Fe5Co4Ge in C2/m, (001) surface; r²SCAN; work function: 4.6 eV
CaZnSn in P6_3/mmc, hexagonal, (0001) face, top layer a half layer of Ca, then ZnSn; r²SCAN; work function: 2.0 eV
Mn2Ni4Al3 in I4/mmm, (110) surface; r²SCAN; work function: 4.6 eV
KBe4P3 in P-43m, cubic, (3 1 0) face; r²SCAN; work function: 4.1 eV
ordered HfZr0.5Ti0.5N in Amm2, orthorhombic, (0 1 0) face, 15.0-Å-thick slab; GGA-PBEsol; work function: 3.6 eV
Ba2Pt6GeAs in R-3m, rhombohedral, (11-20) face, 10.0-Å-thick slab; r²SCAN; work function: 4.3 eV
TmNiGe2 in Cmcm, orthorhombic, (0 1 0) face, top layer Ge, then Tm; r²SCAN; work function: 4.9 eV
KTaW2Te3 in P2_1/m, monoclinic, (1 0 1) face; r2SCAN+rVV10; work function: 4.4 eV
Cu2ZnO4 in Fd-3m, cubic, (1 0 0) face, top layer a half layer of Zn, then 2 O; r²SCAN; work function: 5.9 eV
MnFe6Co2 in C2/m, monoclinic, (1 1 -2) face; r²SCAN; work function: 4.8 eV
Ir3Ge2Te in Pnma, orthorhombic, (0 2 1) face; r2SCAN+rVV10; work function: 4.8 eV
Y2PtSi in P2_1/m, monoclinic, (0 0 1) face, 21.9-Å-thick slab; r2SCAN+SOC; work function: 2.3 eV
Nb3B4 in Immm, orthorhombic, (0 1 1) face, top layer a half layer of Nb, then B; r²SCAN; work function: 4.3 eV [lab value: Nb3B4 (Immm): work function = 3.88 eV (extrapolated to 0 K from linear high-temperature dependence)]
V6GeSb in Pm-3, cubic, (1 1 1) face, top layer 3 V, then Sb; r²SCAN; work function: 3.9 eV
SbPo2Te2 in R-3m, rhombohedral, (01-15) face; r2SCAN+rVV10; work function: 4.4 eV
polonium in Pm-3m, cubic, (2 1 0) face, top layer a half layer of Po, then Po; r2SCAN+rVV10; work function: 4.6 eV
SrSc3(BO3)4 in R32, (10-11) surface, ending in O over O and Sc; r²SCAN; work function: 6.4 eV
Ba2InIrO6 in C2/m, monoclinic, (0 0 1) face, top layer a half layer of In, then BaO; r²SCAN; work function: 4.1 eV
CoIn2, (101) film, about 8 Å thick, with Ni for the outermost Co; vdW-DF2; work function: 4.3 eV
Ti3GeN2 in P6_3/mmc, hexagonal, (10-10) face; GGA-PBEsol; work function: 3.4 eV
TaV2Ru in F-43m, cubic, (1 1 0) face, 4.3-Å-thick slab; r2SCAN+SOC; work function: 4.5 eV
Zr4Ga2S in C2/m, monoclinic, (3 1 -1) face; r²SCAN; work function: 4.0 eV
lanthanum monogermanide in Pnma, orthorhombic, (0 0 1) face; r2SCAN+rVV10; work function: 2.7 eV